Calculated properties

When positive charge carriers (holes) in Ca3SnF2 (space group Cmcm, no. 63) is calculated with HSE06 + spin-orbit coupling, the (S²σ/τ)_max at T = 300 K is 8.7 ×10¹⁰ W/(m K² s), the (S²σ/τ)_max at T = 600 K is 15 ×10¹⁰ W/(m K² s) and the (S²σ/τ)_max at T = 900 K is 23 ×10¹⁰ W/(m K² s).
We ran HSE06 + spin-orbit coupling on conduction-band electrons in HgInPSe (space group R3m, no. 160) and found that its (S²σ/τ)_max at T = 300 K is 0.87 ×10¹⁰ W/(m K² s), its (S²σ/τ)_max at T = 600 K is 2.4 ×10¹⁰ W/(m K² s) and its (S²σ/τ)_max at T = 900 K is 4.5 ×10¹⁰ W/(m K² s).
When positive charge carriers (holes) in Ag5ScF8 (space group C2, no. 5) is calculated with r²SCAN + spin-orbit coupling (remark: The undoped crystal's own electrons and holes change the coefficient by 10 μV/K or more up to 10¹⁹ per cm³ at 900 K, and the second set's often at heavier doping and lower temperature too. Those values, of which some even have their sign reversed, hang on the gap, and on giving electrons and holes the same relaxation time. r2SCAN usually makes a gap too narrow. HSE06 gives these bands a gap of 2.71 eV; The holes are so heavy that they may hop rather than move in bands, which the calculation assumes), the (S²σ/τ)_max at T = 300 K is 3.2 ×10¹⁰ W/(m K² s), the (S²σ/τ)_max at T = 600 K is 3.2 ×10¹⁰ W/(m K² s) and the (S²σ/τ)_max at T = 900 K is 3.1 ×10¹⁰ W/(m K² s).
When conduction-band electrons in cotunnite (PbCl2) is calculated with r²SCAN + spin-orbit coupling, the (S²σ/τ)_max at T = 300 K is 11 ×10¹⁰ W/(m K² s), the (S²σ/τ)_max at T = 600 K is 24 ×10¹⁰ W/(m K² s) and the (S²σ/τ)_max at T = 900 K is 33 ×10¹⁰ W/(m K² s).
We ran r²SCAN + spin-orbit coupling on positive charge carriers (holes) in MgHfN2 (space group Pnma, no. 62) and found that its (S²σ/τ)_max at T = 300 K is 4.9 ×10¹⁰ W/(m K² s), its (S²σ/τ)_max at T = 600 K is 14 ×10¹⁰ W/(m K² s) and its (S²σ/τ)_max at T = 900 K is 28 ×10¹⁰ W/(m K² s).
We ran HSE06 + spin-orbit coupling on positive charge carriers (holes) in FeSi-type OsSi (space group P213, no. 198) and found that its (S²σ/τ)_max at T = 300 K is 10 ×10¹⁰ W/(m K² s), its (S²σ/τ)_max at T = 600 K is 25 ×10¹⁰ W/(m K² s) and its (S²σ/τ)_max at T = 900 K is 38 ×10¹⁰ W/(m K² s).
When positive charge carriers (holes) in BaAu2Se2 (space group I41/amd, no. 141) is calculated with HSE06 + spin-orbit coupling, the (S²σ/τ)_max at T = 300 K is 12 ×10¹⁰ W/(m K² s), the (S²σ/τ)_max at T = 600 K is 29 ×10¹⁰ W/(m K² s) and the (S²σ/τ)_max at T = 900 K is 42 ×10¹⁰ W/(m K² s).
We ran HSE06 + spin-orbit coupling on conduction-band electrons in SrAl2SiO3N2 (space group P212121, no. 19) and found that its (S²σ/τ)_max at T = 600 K is 7.2 ×10¹⁰ W/(m K² s) and its (S²σ/τ)_max at T = 900 K is 13 ×10¹⁰ W/(m K² s).
When holes in PbSb2O6-type SrSb2O6 (space group P-31m) is calculated with r²SCAN + spin-orbit coupling (remark: The holes are so heavy that they may hop rather than move in bands, which the calculation assumes), the (S²σ/τ)_max at T = 300 K is 17 ×10¹⁰ W/(m K² s), the (S²σ/τ)_max at T = 600 K is 22 ×10¹⁰ W/(m K² s) and the (S²σ/τ)_max at T = 900 K is 23 ×10¹⁰ W/(m K² s).
When conduction-band electrons in YAg3S3 (space group R-3, no. 148) is calculated with HSE06 + spin-orbit coupling, the (S²σ/τ)_max at T = 300 K is 10 ×10¹⁰ W/(m K² s), the (S²σ/τ)_max at T = 600 K is 22 ×10¹⁰ W/(m K² s) and the (S²σ/τ)_max at T = 900 K is 31 ×10¹⁰ W/(m K² s).
We ran r²SCAN + spin-orbit coupling on conduction-band electrons in BiZnInS4 (space group Imma, no. 74) (remark: The undoped crystal's own electrons and holes change the coefficient by 10 μV/K or more up to 10¹⁸ per cm³ at 900 K, and the second set's often at heavier doping and lower temperature too. Those values hang on the gap, and on giving electrons and holes the same relaxation time. r2SCAN usually makes a gap too narrow. HSE06 gives these bands a gap of 1.20 eV) and found that its maximum PF/τ at 300 K with a Seebeck coefficient of at least 100 μV/K in magnitude is 2.1 ×10¹⁰ W/(m K² s), its maximum PF/τ at 600 K with a Seebeck coefficient of at least 100 μV/K in magnitude is 6.6 ×10¹⁰ W/(m K² s) and its maximum PF/τ at 900 K with a Seebeck coefficient of at least 100 μV/K in magnitude is 19 ×10¹⁰ W/(m K² s).
We ran r²SCAN + spin-orbit coupling on conduction-band electrons in Sr3Co(CN)3 (space group P63/m, no. 176) (remark: The undoped crystal's own electrons and holes change the coefficient by 10 μV/K or more up to 10¹⁸ per cm³ at 900 K, and the second set's often at heavier doping and lower temperature too. Those values hang on the gap, and on giving electrons and holes the same relaxation time. r2SCAN usually makes a gap too narrow. HSE06 gives these bands a gap of 1.68 eV) and found that its (S²σ/τ)_max at T = 300 K is 4.0 ×10¹⁰ W/(m K² s), its (S²σ/τ)_max at T = 600 K is 11 ×10¹⁰ W/(m K² s) and its (S²σ/τ)_max at T = 900 K is 17 ×10¹⁰ W/(m K² s).
We ran r²SCAN + spin-orbit coupling on conduction-band electrons in BeZnGe2As4 (space group I-42m, no. 121) (remark: The undoped crystal's own electrons and holes change the coefficient by 10 μV/K or more up to 10¹⁸ per cm³ at 300 K, up to 10¹⁹ at 600 K and up to 10¹⁹ at 900 K, and the second set's often at heavier doping and lower temperature too. Those values hang on the gap, and on giving electrons and holes the same relaxation time. r2SCAN can close a real gap. HSE06 gives these bands a gap of 0.37 eV) and found that its (S²σ/τ)_max at T = 300 K is 2.8 ×10¹⁰ W/(m K² s), its (S²σ/τ)_max at T = 600 K is 12 ×10¹⁰ W/(m K² s) and its (S²σ/τ)_max at T = 900 K is 26 ×10¹⁰ W/(m K² s).
We ran HSE06 + spin-orbit coupling on positive charge carriers (holes) in Zn2Mo3O8 (space group P63mc, no. 186) (remark: The holes are so heavy that they may hop rather than move in bands, which the calculation assumes) and found that its (S²σ/τ)_max at T = 300 K is 7.5 ×10¹⁰ W/(m K² s), its (S²σ/τ)_max at T = 600 K is 7.7 ×10¹⁰ W/(m K² s) and its (S²σ/τ)_max at T = 900 K is 7.0 ×10¹⁰ W/(m K² s).
We ran r²SCAN + spin-orbit coupling on positive charge carriers (holes) in ordered Ga0.25Al0.75N (space group Cm, no. 8) and found that its maximum PF/τ at 300 K with a Seebeck coefficient of at least 100 μV/K in magnitude is 13 ×10¹⁰ W/(m K² s).
When positive charge carriers (holes) in YAsOSe2 (space group P4/nmm, no. 129) is calculated with r²SCAN + spin-orbit coupling (remark: The undoped crystal's own electrons and holes change the coefficient by 10 μV/K or more up to 10¹⁸ per cm³ at 300 K, up to 10¹⁹ at 600 K and up to 10²⁰ at 900 K, and the second set's often at heavier doping and lower temperature too. Those values, of which some even have their sign reversed, hang on the gap, and on giving electrons and holes the same relaxation time. r2SCAN usually makes a gap too narrow), the (S²σ/τ)_max at T = 600 K is 140 ×10¹⁰ W/(m K² s) and the (S²σ/τ)_max at T = 900 K is 180 ×10¹⁰ W/(m K² s).
When electrons in Mg2ZnF6 (space group Pnnm) is calculated with HSE06 + spin-orbit coupling, the (S²σ/τ)_max at T = 600 K is 8.7 ×10¹⁰ W/(m K² s) and the (S²σ/τ)_max at T = 900 K is 16 ×10¹⁰ W/(m K² s).
We ran r²SCAN + spin-orbit coupling on holes in InSnTe (space group R-3m) (remark: The undoped crystal's own electrons and holes change the coefficient by 10 μV/K or more up to 10¹⁸ per cm³ at 300 K, up to 10¹⁹ at 600 K and up to 10¹⁹ at 900 K, and the second set's often at heavier doping and lower temperature too. Those values, of which some even have their sign reversed, hang on the gap, and on giving electrons and holes the same relaxation time. r2SCAN usually makes a gap too narrow. HSE06 gives these bands a gap of 0.20 eV) and found that its (S²σ/τ)_max at T = 300 K is 4.4 ×10¹⁰ W/(m K² s), its (S²σ/τ)_max at T = 600 K is 9.6 ×10¹⁰ W/(m K² s) and its (S²σ/τ)_max at T = 900 K is 15 ×10¹⁰ W/(m K² s).
When positive charge carriers (holes) in CaBe2As2 (space group P-3m1, no. 164) is calculated with HSE06 + spin-orbit coupling, the (S²σ/τ)_max at T = 300 K is 3.5 ×10¹⁰ W/(m K² s), the (S²σ/τ)_max at T = 600 K is 12 ×10¹⁰ W/(m K² s) and the (S²σ/τ)_max at T = 900 K is 24 ×10¹⁰ W/(m K² s).
We ran r²SCAN + spin-orbit coupling on conduction-band electrons in LuAlO3 (space group Imma, no. 74) and found that its (S²σ/τ)_max at T = 300 K is 3.6 ×10¹⁰ W/(m K² s), its (S²σ/τ)_max at T = 600 K is 10 ×10¹⁰ W/(m K² s) and its (S²σ/τ)_max at T = 900 K is 18 ×10¹⁰ W/(m K² s).
When conduction-band electrons in hexagonal RbZnF3 (space group P63/mmc, no. 194) is calculated with HSE06 + spin-orbit coupling, the (S²σ/τ)_max at T = 300 K is 2.7 ×10¹⁰ W/(m K² s), the (S²σ/τ)_max at T = 600 K is 8.4 ×10¹⁰ W/(m K² s) and the (S²σ/τ)_max at T = 900 K is 15 ×10¹⁰ W/(m K² s).
When conduction-band electrons in Ba3SeS2 (space group P-3m1, no. 164) is calculated with r²SCAN + spin-orbit coupling, the (S²σ/τ)_max at T = 300 K is 11 ×10¹⁰ W/(m K² s), the (S²σ/τ)_max at T = 600 K is 29 ×10¹⁰ W/(m K² s) and the (S²σ/τ)_max at T = 900 K is 53 ×10¹⁰ W/(m K² s).
We ran r²SCAN + spin-orbit coupling on positive charge carriers (holes) in Sr3WO6 (space group C2/m, no. 12) and found that its (S²σ/τ)_max at T = 300 K is 13 ×10¹⁰ W/(m K² s), its (S²σ/τ)_max at T = 600 K is 24 ×10¹⁰ W/(m K² s) and its (S²σ/τ)_max at T = 900 K is 27 ×10¹⁰ W/(m K² s).
When conduction-band electrons in C10H8CdN2O4S (space group P-421m, no. 113) is calculated with r²SCAN + spin-orbit coupling (remark: The electrons are so heavy that they may hop rather than move in bands, which the calculation assumes), the (S²σ/τ)_max at T = 300 K is 4.8 ×10¹⁰ W/(m K² s), the (S²σ/τ)_max at T = 600 K is 3.3 ×10¹⁰ W/(m K² s) and the (S²σ/τ)_max at T = 900 K is 2.4 ×10¹⁰ W/(m K² s).
We ran r²SCAN + spin-orbit coupling on positive charge carriers (holes) in Ag6GeO4(SO4) (space group I41/amd, no. 141) (remark: The undoped crystal's own electrons and holes change the coefficient by 10 μV/K or more up to 10²⁰ per cm³ at 300 K, up to 10²⁰ at 600 K and up to 10²¹ at 900 K, and the second set's often at heavier doping and lower temperature too. Those values, of which some even have their sign reversed, hang on the gap, and on giving electrons and holes the same relaxation time. r2SCAN can close a real gap. HSE06 gives these bands a gap of 0.78 eV) and found that its maximum PF/τ at 600 K with a Seebeck coefficient of at least 100 μV/K in magnitude is 6.3 ×10¹⁰ W/(m K² s).
When conduction-band electrons in Sr2WO5 (space group C2/c, no. 15) is calculated with r²SCAN + spin-orbit coupling, the (S²σ/τ)_max at T = 300 K is 8.3 ×10¹⁰ W/(m K² s), the (S²σ/τ)_max at T = 600 K is 21 ×10¹⁰ W/(m K² s) and the (S²σ/τ)_max at T = 900 K is 32 ×10¹⁰ W/(m K² s).
We ran r²SCAN + spin-orbit coupling on positive charge carriers (holes) in Ca3MoO6 (space group P21/c, no. 14) (remark: The holes are so heavy that they may hop rather than move in bands, which the calculation assumes) and found that its (S²σ/τ)_max at T = 300 K is 16 ×10¹⁰ W/(m K² s), its (S²σ/τ)_max at T = 600 K is 18 ×10¹⁰ W/(m K² s) and its (S²σ/τ)_max at T = 900 K is 18 ×10¹⁰ W/(m K² s).
When conduction-band electrons in LiBaB3S6 (space group Cc, no. 9) is calculated with HSE06 + spin-orbit coupling, the (S²σ/τ)_max at T = 300 K is 10 ×10¹⁰ W/(m K² s), the (S²σ/τ)_max at T = 600 K is 11 ×10¹⁰ W/(m K² s) and the (S²σ/τ)_max at T = 900 K is 9.7 ×10¹⁰ W/(m K² s).
We ran HSE06 + spin-orbit coupling on holes in CuPt2S4 (space group P2/m) and found that its (S²σ/τ)_max at T = 300 K is 49 ×10¹⁰ W/(m K² s), its (S²σ/τ)_max at T = 600 K is 72 ×10¹⁰ W/(m K² s) and its (S²σ/τ)_max at T = 900 K is 78 ×10¹⁰ W/(m K² s).
We ran HSE06 + spin-orbit coupling on positive charge carriers (holes) in MgBeSn2P4 (space group I-4, no. 82) and found that its maximum PF/τ at 300 K with a Seebeck coefficient of at least 100 μV/K in magnitude is 13 ×10¹⁰ W/(m K² s).
We ran HSE06 + spin-orbit coupling on positive charge carriers (holes) in C12H16Br2N2Na2O7S2 (space group C2, no. 5) (remark: The holes are so heavy that they may hop rather than move in bands, which the calculation assumes) and found that its (S²σ/τ)_max at T = 300 K is 2.6 ×10¹⁰ W/(m K² s), its (S²σ/τ)_max at T = 600 K is 1.5 ×10¹⁰ W/(m K² s) and its (S²σ/τ)_max at T = 900 K is 1.1 ×10¹⁰ W/(m K² s).
We ran r²SCAN + spin-orbit coupling on holes in ZnAl2Se3S (space group P1) and found that its (S²σ/τ)_max at T = 300 K is 23 ×10¹⁰ W/(m K² s), its (S²σ/τ)_max at T = 600 K is 42 ×10¹⁰ W/(m K² s) and its (S²σ/τ)_max at T = 900 K is 50 ×10¹⁰ W/(m K² s).